Task: estimate the r2SCAN+rVV10 result for Al2AsBiO6 (P-3).
Answer: unit cell volume (Z = 4) 532.0 Å³

Task: estimate the r2SCAN+rVV10 result for LiSi(HF2)F4 (C2/c).
Answer: cell volume V 416.5 Å³, number of formula units Z 4 and volume per atom 11.57 Å³

Task: estimate the r2SCAN+U result for CsPb2PuO6 (R3).
Answer: cell volume (hexagonal axes, Z = 3) 601.2 Å³

Task: estimate the SCAN result for N2NaTa (R-3m).
Answer: volume of the unit cell (hexagonal axes) 141.9 Å³ and number of atoms in the cell 12

Q: What does PBEsol give for PbSn2Se3 (Immm)?
A: The volume of the conventional unit cell (12 atoms) is 323.8 Å³.

Task: estimate the r2SCAN+rVV10 result for InTe3Y4 (Cmmm).
Answer: unit cell volume 471.5 Å³ and number of formula units Z 2

Q: What does PBEsol give for In3Sn (I4/mmm)?
A: The conventional cell volume is 206.9 Å³ and the number of atoms in the cell is 8.

Task: estimate the PBEsol+D3(BJ) result for gold (Au) (Fm-3m).
Answer: unit cell volume 66.85 Å³, number of atoms in the cell 4 and volume per atom 16.71 Å³